DFT results

- BaCoF6 [R-3m]: r2SCAN meta-GGA unit cell volume (hexagonal axes) 325.0 Å³, number of formula units Z 3
- Y2ZnSi [Amm2]: HSE12 unit cell volume 184.4 Å³, number of atoms in the cell 8, volume per atom 23.06 Å³